Computed values

When ordered Ca2NBr0.5I0.5 (R-3m) is calculated with DFT (LDA), the unit cell volume (hexagonal axes) is 489.3 Å³, the number of atoms in the cell is 24 and the volume per atom is 20.39 Å³.
When Zn4SiTe6 (P-42m) is calculated with r2SCAN+rVV10, the unit cell volume (22 atoms) is 636.9 Å³.